First-principles data

Within r2SCAN meta-GGA, HfMoN2 (Pnma) is found to have an elastic modulus c11 of 555 GPa, an elastic modulus c12 of 128 GPa, an elastic modulus c13 of 220 GPa, an elastic modulus c22 of 569 GPa, an elastic modulus c23 of 206 GPa and an elastic modulus c33 of 530 GPa.